Computed values

r2SCAN gives LiSr₂NI₂ [P3̄m1] a net magnetic moment of 0.00 μB/formula unit.
HSE06+D3 predicts that β-GaSe [P63/mmc] has a total magnetic moment per formula unit of 0.00 μB.
r2SCAN predicts that CoV₂Se₄ [C2/m] (remark: the magnetic order is undecided) has a total magnetic moment of 0.00 μB/formula unit.
r2SCAN gives NaCoSnO4 [P4122] a magnetic moment of 0.00 μB/formula unit.
HSE06+D3 gives AuIn₁₁Si₁₂Se₃₆ [C2] a net magnetic moment of 0.00 μB/formula unit.
WC predicts that V₃Co₄NiSi₄ [Pm] (remark: another spin order may be lower) has a magnetic moment of 1.80 μB per formula unit.
PBEsol predicts that CuFe₄Pd₂Ni [P4/mmm] (remark: another spin order may be lower) has a magnetic moment of 12.13 μB/formula unit.
r²SCAN+rVV10 predicts that CaThIr [F4̄3m] has a total magnetization per formula unit of 0.00 μB.
HSE06 predicts that titanium orthosilicate [I4₁/amd] has a magnetic moment of 0.00 μB/formula unit.
r²SCAN+rVV10 gives K₃Pt₄Ge₂ [P6̄2m] a magnetic moment per formula unit of 0.00 μB.
r2SCAN gives GdAuBi [F4̄3m] a net magnetic moment of 0.00 μB/formula unit.
r2SCAN predicts that LiFe₂AlSi₂ [P4mm] has a magnetic moment of 4.24 μB per formula unit.
optB86b-vdW gives lacunar spinel GaV4Se8 [F-43m] a total magnetization per formula unit of 5.00 μB.
r2SCAN gives thulium pentaphosphide [P2₁/m] (remark: 4f moments left out) a total spin moment of 0.00 μB per formula unit.
PBEsol gives Zr₂MnIr₂CoAl₂ [P4̄m2] (remark: doubtful) a total magnetic moment per formula unit of 0.04 μB.
PBEsol predicts that Na₂Ti₂Sb₂O [I4/mmm] (remark: in its own antiferromagnetic order) has a magnetic moment of 0.00 μB/formula unit.
r2SCAN predicts that Hf₂SnP [P6₃/mmc] has a net magnetic moment of 0.00 μB per formula unit.
r2SCAN predicts that Ti₂Nb₂O₉ [Cmcm] has a net magnetic moment of 0.00 μB per formula unit.
r2SCAN gives NaY₂S₃ [C2/m] a magnetic moment per formula unit of 0.00 μB.
HSE06 gives AgGa₃Te₅ [P1] a net moment of 0.00 μB/formula unit.
r2SCAN gives CuCdPS₄ [Pna2₁] a total magnetic moment per formula unit of 0.00 μB.
PBE gives KTh2Te6 [Amm2] a net moment per formula unit of 0.00 μB.
r2SCAN gives Zr₃TaC₄ [Cmmm] a total moment μ_tot of 0.00 μB per formula unit.
r²SCAN+rVV10 gives RbSrCl3 [Cmcm] a total moment μ_tot of 0.00 μB per formula unit.